When the ordered W0.75Mo0.25Se2(0001) surface [P-6m2] is calculated with band alignment in G0W0 (on r2SCAN's bands), the IP (G0W0, most stable surface) is 5.58 eV and the surface electron affinity χ at the G_0W_0 level is 4.18 eV.